Computed values

W₃NbC₂Si₂ (No. 156) by PET-OMat-S (machine-learned potential) (remark: without LO-TO splitting) => top zone-centre optical mode 603 cm^-1
kesterite copper zinc germanium sulfide by MS0 => enthalpy of formation -0.5 eV atom⁻¹